formula, space group, theory, remark, result
HfSn3Se8, "R-3m, no. 166", r²SCAN, -, volume of the conventional unit cell (hexagonal axes) 973.5 Å³; number of formula units Z 3
LiUO2(AsO4)·4H2O, "P4/n, no. 85", r2SCAN+D4, -, volume of the conventional unit cell 447.3 Å³; number of atoms in the cell 42
Hf5MnBi2, "I4/mcm, no. 140", PBE, -, volume of the conventional unit cell (Z = 4) 705.3 Å³
nickelous oxide, "Fm-3m, no. 225", rigid-ion Morse (force field), not the ground state, volume of the conventional unit cell (8 atoms) 73.54 Å³
In3P2As, "P3m1, no. 156", PBEsol, -, volume of the conventional unit cell 157.9 Å³; number of atoms in the cell 6; volume per atom 26.31 Å³
Ti2AgAl3, "P3m1, no. 156", HSE06, -, volume of the conventional unit cell 100.9 Å³; number of atoms in the cell 6
K2MgHfTe4, "I-42m, no. 121", WC, -, volume of the conventional unit cell 530.6 Å³; number of formula units Z 2
Sc2Zr2Ag, "I4/mmm, no. 139", rev-vdW-DF2, -, volume of the conventional unit cell 215.7 Å³; number of formula units Z 2